First-principles data

formula, symmetry, functional, remark, result
crystalline Mo3TaN4–a-HfO2 interface, -, r2SCAN with HSE06 band edges, a learned potential made the glass; doubtful, Schottky barrier to the valence band 4.114 eV
"crystalline CdTi–a-Al2O3 interface, with 2 interfacial O atoms per nm²", -, DFT-r2SCAN, a learned potential made the glass, work function of the separated electrode 4.137 eV; unrelaxed interfacial separation energy per unit area 2.805 J m-2
tetragonal Ba4Sb2N, #139, r2SCAN + SOC, -, orbital moment per N atom (M ∥ a) -0.006 μ_B
monoclinic Pd2Pt5Cu2, #12, DFT-r2SCAN, -, plasma frequency ωp 4.38 eV; r.m.s. Fermi speed 2.89 ×10⁵ m/s; product of resistivity and mean free path 9.05 ×10⁻¹⁶ Ω m²; smallest principal plasma frequency 3.66 eV; maximum plasma frequency 4.97 eV; product of bulk resistivity and mean free path (ρ0λ) along the optimal axis 7.17 ×10⁻¹⁶ Ω m²